* CaCu2O4 [I41/a]: a photodiode's simulation (drift-diffusion, with HSE06's gap and AMSET on r2SCAN+U's bands) product of 3 dB bandwidth and QE 0.00 GHz, quantum efficiency under 670 nm illumination 0.00 %
* ScCuBaS₃ [Cmcm, orthorhombic]: a photodiode's simulation (drift-diffusion, with HSE06's gap and AMSET on r2SCAN's bands) product of 3 dB bandwidth and QE 0.00 GHz